DFT results

dicalcium ruthenate [Pbca], at T = 300 K by r2SCAN meta-GGA → cubic anharmonic force as a percentage of the harmonic force at classical thermal displacements 17, percentage contribution of four-phonon processes to the scattering of heat-carrying phonons 4, Wigner coherence term as a percentage of total κ$_L$ 8
Ba$_4$Mn$_3$ScO$_{12}$ [R$\bar{3}$m], at T = 300 K by r²SCAN+U → cubic anharmonic force as a percentage of the harmonic force at classical thermal displacements 17, percentage contribution of four-phonon processes to the scattering of heat-carrying phonons 5, Wigner coherence term as a percentage of total κ$_L$ 7
alpha-cristobalite beryllium fluoride [P4$_1$2$_1$2] by r2SCAN meta-GGA → Pugh ratio (K/G) 0.40, longitudinal speed of sound 4.25 km s⁻¹, sound velocity v$_T$ (shear mode) 3.23 km s⁻¹, average sound velocity 3.46 km s⁻¹, Debye temperature θ$_D$ 455 K, minimal lattice thermal conductivity (k$_{min}$) 1.2 W/(m·K) [lab value: BeF2 (amorphous): Debye temperature 390 K (low-temperature limit)]
CsKZrCl$_6$ [P$\bar{3}$1c] by HSE06 hybrid DFT → computed minimum direct band gap 5.21 eV, computed E$_{gap}$ with SO coupling 5.15 eV
C$_6$H$_8$N$_4$O$_4$ [Cc] by r²SCAN+rVV10 → ΔE$_{hull}$ 383 meV per atom, cohesive energy (E$_{coh}$) 4.58 eV atom⁻¹, D$_{calc}$ 1.74 g/cm³
boron monoselenide [R$\bar{3}$m], P = 4 GPa by TASK → average electron effective mass 0.34 m0
C$_{12}$H$_9$Cl$_4$N$_2$O$_2$ [P$\bar{1}$] by r²SCAN+rVV10 → energy separation between the two highest valence bands 0.76 eV
CaFe$_2$O(BO$_3$)$_2$ [R32] by r²SCAN+U → modulus of rigidity 23.5 GPa, E 64.6 GPa, transverse contraction ratio 0.38, D$_{calc}$ 2.78 g/cm³, hydrostatic bulk modulus 87.0 GPa, elastic anisotropy index Aᵁ 3.3
Sr$_4$MnN$_4$ [Pnma] by r2SCAN meta-GGA → ΔE$_{hull}$ 46 meV per atom, cohesive energy (E$_{coh}$) 4.10 eV atom⁻¹, D$_{calc}$ 4.38 g/cm³
Hf$_2$TaSe$_4$Te$_2$ [P3m1] by r²SCAN+D3(BJ) → wavenumber of the lowest-lying optical phonon at the Brillouin zone centre (negative if imaginary) 17.75 cm^-1
L12 Pt$_3$Ag, Ta$_{Pt}$, substituted fraction x = 1/24 by r²SCAN+SOC → near-Fermi-level density of states (DOS, window half-width ≈ 0.4 eV) 0.744 states/eV per atom
MgTiNb2 [P21/m] by r2SCAN meta-GGA (remark: the magnetic order is undecided) → largest atom-resolved magnetic moment 0.83 Bohr magnetons, magnetisation μ$_{0M}$ 0.02 T, Fermi-level spin polarization magnitude 1 %, E(lowest non-FM order) − E(FM) 0.0 meV per magnetic atom
ordered Rb$_2$Se$_{0.25}$S$_{0.25}$Te$_{0.5}$ [P2/m] by r2SCAN meta-GGA → bulk modulus 14 GPa
MgH6Cu3O6Cl2 [P-3m1], F substituting for O, 1 in 18 by SevenNet-0+D3(BJ) (machine-learned potential) → substitution energy E$_{sub}$ -0.5 eV
Nb$_2$Si [I4/mcm] by PBEsol+DMFT → largest long-lived d-shell local moment in the paramagnetic state 0.096 Bohr magnetons, largest instantaneous d-shell magnetic moment 1.733 Bohr magnetons, effective mass enhancement 1.100
La3HfSb5 [P63/mcm] by r²SCAN+rVV10 → average QTAIM atomic volume of La 22.9 Å³, average QTAIM atomic volume of Hf 16.0 Å³, average QTAIM atomic volume of Sb 34.0 Å³